DFT results

r2SCAN+U gives NiBeGe2O6 (#15) a splitting between the top valence band and the next same-spin band of 0.13 eV.
r2SCAN+rVV10 gives MnFeTe2 (P-4m2) a splitting between the top valence band and the next same-spin band of 0.01 eV.